Simulation summary

Calculations on Mg2CoGa3 (Cmcm) with r2SCAN yield a shear modulus G of 46.2 GPa, an elastic modulus (E) of 117 GPa, a ν of 0.26, a mass density of 5.60 g/cm3, a bulk modulus −V(∂P/∂V) of 81.1 GPa and a Ranganathan–Ostoja-Starzewski anisotropy index of 0.61.
Calculations on MgMnNi2 (Fm-3m) with r2SCAN yield a shear modulus G of 78 GPa and an elastic modulus (E) of 194 GPa.
With r2SCAN, we obtain for Pt6Zn5Al (Immm) a shear modulus G of 78.2 GPa, an elastic modulus (E) of 207 GPa, a ν of 0.33, a mass density of 14.9 g/cm3, a bulk modulus −V(∂P/∂V) of 199 GPa and a Ranganathan–Ostoja-Starzewski anisotropy index of 0.38.
With r2SCAN, we obtain for orthorhombic Pd₃Zn₅ (Cmmm) a shear modulus G of 44.2 GPa, an elastic modulus (E) of 120 GPa, a ν of 0.36, a mass density of 9.58 g/cm3, a bulk modulus −V(∂P/∂V) of 141 GPa and a Ranganathan–Ostoja-Starzewski anisotropy index of 0.96.